{"compound": "NbWCo8", "space_group": "P4/m", "method": "r2SCAN", "cell volume (10 atoms) [Å³]": 118.8}
{"compound": "hexagonal Ni₆TiSi₄", "space_group": "P6̄m2", "method": "HSEsol", "cell volume [Å³]": 125.1, "number of formula units Z": 1}
{"compound": "monoclinic Sr₃Al₂As₄", "space_group": "C2/c", "method": "r2SCAN+rVV10", "cell volume [Å³]": 959.4, "number of atoms in the cell": 36}
{"compound": "monoclinic Ag₃(HSeO₄)(SeO₄)", "space_group": "Cc", "method": "r2SCAN", "cell volume [Å³]": 751.5, "number of formula units Z": 4}
{"compound": "rhombohedral ZnInPS", "space_group": "R3m", "method": "PBEsol", "cell volume (hexagonal axes) [Å³]": 269.9, "number of atoms in the cell": 12}
{"compound": "tetragonal RbYCr₂O₆", "space_group": "P4/mmm", "method": "PBE", "cell volume (10 atoms) [Å³]": 112.7}
{"compound": "monoclinic Hf₂S₂SeTe", "space_group": "Pm", "method": "r2SCAN+D3(BJ)", "cell volume [Å³]": 151.5, "number of formula units Z": 1, "volume per atom [Å³]": 25.25}
{"compound": "4H-silicon carbide", "method": "PET-OMat-S+D3(BJ) (machine-learned potential)", "cell volume [Å³]": 82.17, "number of atoms in the cell": 8}